At the DFT (r2SCAN) level, intermetallic In5Ga3 in I4/mcm, tetragonal shows a unit cell volume of 756.5 Å³ and a number of formula units Z of 4. At the DFT-PBEsol level, Ga4N3As in Cm, monoclinic shows a volume of the conventional unit cell (Z = 2) of 221.3 Å³ and a volume per atom of 13.83 Å³. At the DFT-PBEsol level, Cd3HgSe4 (cadmium mercury selenide) in Pmm2, orthorhombic shows a cell volume V of 226.1 Å³ and a number of atoms in the cell of 8. According to rigid-ion Morse (force field), TiZrSrBaO6 in Pmm2, orthorhombic (remark: doubtful) has a conventional cell volume of 134.9 Å³ and a number of atoms in the cell of 10. According to HSE06+D3, B1 zirconium(III) nitride has a volume of the unit cell of 92.08 Å³ and a number of atoms in the cell of 8. At the DFT (r2SCAN) level, intermetallic MnFePt2Ni8 in C2/m, monoclinic shows a conventional cell volume (24 atoms) of 283.2 Å³. According to DFT-PBEsol, TaB (tantalum monoboride) in Pnma, orthorhombic has a volume of the unit cell (Z = 4) of 88.96 Å³. According to DFT (r2SCAN), Pt2CaSiGe in I4mm, tetragonal has a unit cell volume (Z = 2) of 181.6 Å³. According to DFT (r2SCAN), matlockite lead chloride fluoride has a unit cell volume (Z = 2) of 122.9 Å³ and a volume per atom of 20.48 Å³. At the DFT-PBEsol level, intermetallic V4AlGa in Cmmm, orthorhombic shows a unit cell volume of 163.8 Å³, a number of formula units Z of 2 and a volume per atom of 13.65 Å³. At the DFT-PBEsol level, PbSrRu2O6 (lead strontium ruthenium oxide) in Fm-3m, cubic shows a volume of the unit cell (40 atoms) of 483.4 Å³ and a volume per atom of 12.09 Å³. According to hybrid DFT (HSE06), Cd4HgSe2Te3 in R3m, rhombohedral has a volume of the unit cell (hexagonal axes) of 982.5 Å³, a number of formula units Z of 3 and a volume per atom of 32.75 Å³.